Calculated properties

| Compound | Theory | Phonon contribution to the Helmholtz free energy (T = 50 K) [meV atom⁻¹] | Phonon contribution to the Helmholtz free energy (T = 100 K) [meV atom⁻¹] | Phonon contribution to the Helmholtz free energy (T = 200 K) [meV atom⁻¹] | Phonon contribution to the Helmholtz free energy (T = 298 K) [meV atom⁻¹] | Phonon contribution to the Helmholtz free energy (T = 600 K) [meV atom⁻¹] | Phonon contribution to the Helmholtz free energy (T = 1000 K) [meV atom⁻¹] |
|---|---|---|---|---|---|---|---|
| monoclinic Al2SrO4 | DFT-r2SCAN | 79 | 78 | 69 | 54 | -26 | -184 |